First-principles data

We ran PBEsol on CdHg2SSeTe (Imm2) (remark: doubtful: it relaxed to a cell whose proportions differ from the given one's by over 8%) and found that its conventional cell volume is 351.6 Å³, its number of atoms in the cell is 12 and its volume per atom is 29.30 Å³.
We ran r2SCAN on Ca2La3Ru (Immm) and found that its conventional cell volume is 457.3 Å³ and its number of atoms in the cell is 12.
We ran PBEsol on Sc4HfN5 (I4/m) and found that its conventional cell volume is 223.0 Å³ and its number of atoms in the cell is 20.
We ran optB88-vdW on ZrSn2S4Se2 (P3m1) and found that its conventional cell volume (Z = 1) is 220.6 Å³ and its volume per atom is 24.51 Å³.